Simulation summary

At the rVV10 level, CoZr2 [I4/mcm] shows a total magnetic moment of 0.00 μB per formula unit.
According to r²SCAN, Cr2ZnNa2O6 [Fdd2] (remark: another spin order may be lower) has a total magnetic moment of 3.99 μB per formula unit.
According to HSE, Zn3V2O8 (zinc orthovanadate) [Cmce] has a total magnetic moment of 0.00 μB per formula unit.
At the r²SCAN level, LiAgO2 [P4/mbm] shows a total magnetic moment of 0.00 μB per formula unit.
At the r²SCAN level, Ru3Si [Fm-3m] shows a total magnetic moment of 3.12 μB per formula unit.
At the GGA-PBEsol level, OsRe3N [P63mc] shows a total magnetic moment of 0.00 μB per formula unit.
According to GGA-PBE, rammelsbergite (NiAs2) [Pnnm] has a total magnetic moment of 0.00 μB per formula unit.
At the r²SCAN level, ZrNb3Fe8 [I-42d] shows a total magnetic moment of 16.69 μB per formula unit.
At the r²SCAN+U level, TiScMnLi3O6 [C2] (remark: the magnetic order is undecided) shows a total magnetic moment of 0.00 μB per formula unit.
According to r²SCAN+U, Nb4Cu2O11 [P21] has a total magnetic moment of 0.00 μB per formula unit.
According to r²SCAN, EuZnAsF [P4/nmm] has a total magnetic moment of 0.00 μB per formula unit.
At the r²SCAN+rVV10 level, CeUH2Br4 [P-6m2] shows a total magnetic moment of 0.00 μB per formula unit.